Task: estimate the DFT-r2SCAN result for a (10-10)-oriented surface of θ-Ni2Si (NiSi termination above 2 Ni).
Answer: outward displacement of the outermost Ni atoms relative to the slab centre -0.01 Å and outward displacement of the outermost Si atoms relative to the slab centre -0.05 Å

Q: What does DFT-r2SCAN give for Ta2Co on α-Ga2O3(0001)?
A: The interfacial energy per unit area (γ_int) is -1.51 J m-2.

Task: estimate the r2SCAN+rVV10 result for Sr6NiIr (space group C2/m).
Answer: total DOS at the Fermi energy calculated with SOC 0.53 per eV per atom

Q: What does DFT-r2SCAN give for Sc4Ta2Ge3C3 (space group C2/c)?
A: The n(Sc 3d) per atom summed over filled states is 1.8, the centroid of the occupied Sc 3d PDOS (E_F = 0) is -2.56 eV, the n(Ta 5d) per atom summed over filled states is 3.8, the n(Ge 4s) per atom summed over filled states is 1.5, the centroid of the occupied Ge 4s PDOS (E_F = 0) is -8.59 eV and the n(Ge 4p) per atom summed over filled states is 2.9.

Task: estimate the r2SCAN+rVV10 with HSE06 band edges result for S on the Se site (SSe) in WSeS (space group P-3m1) (under the most favorable growth conditions for the defect).
Answer: ΔE_f(q = 0) with the Fermi energy at the VBM -0.06 eV

Q: What does DFT-r2SCAN give for Yb2Pt2Pb (space group P4/mbm)?
A: The mean Bader charge on ytterbium atoms is 1.46 e, the mean Bader charge on platinum atoms is -1.36 e and the mean Bader charge on lead atoms is -0.20 e.

Task: estimate the DFT-r2SCAN result for ZrPd5Al (space group P4/mmm).
Answer: ρλ along the worst axis 35.5 ×10⁻¹⁶ Ω m²

Task: estimate the an estimate of Ce³⁺'s light (r2SCAN+U ΔSCF and a learned potential's force constants) result for NaBa4Y3H6O6 (space group P21/c).
Answer: estimated Ce³⁺ Stokes shift 0.48 eV and estimated bandwidth of each component of the Ce³⁺ emission doublet at 300 K 358 meV

Task: estimate the r2SCAN+rVV10 shifted to the HSE06 gap result for K2RuONBr5 (space group Pnma).
Answer: static refractive index n(0) 1.99, high-frequency dielectric constant ε_∞ 3.97, refractive index n (λ = 589 nm) 2.08, long-wavelength Δn 0.118, birefringence (λ = 589 nm) 0.144 and ν_d 14

Task: estimate the DFT-r2SCAN result for BaCaNiSbO6 (space group F-43m).
Answer: density 6.188 g/cm^3, mean nearest-neighbour distance 2.117 Å, cell length a 7.869 Å, mean Ba–neighbor distance (12 nearest neighbors) 2.782 Å and mean Ca–neighbor distance (12 nearest neighbors) 2.782 Å

Q: What does G0W0 with spin-orbit coupling give for Sr4Bi2O (space group I4mm)?
A: The theoretical band gap E_g is 1.44 eV.

Q: What does DFT-r2SCAN give for Hf3TaB4 (space group Pm)?
A: The principal EFG component V_zz at the Ta site is 13.5 ×10²¹ V/m², the EFG asymmetry parameter η at the Ta site is 0.27, the magnitude of e²qQ/h at the Ta site is 1032 MHz and the highest Ta NQR frequency is 220 MHz.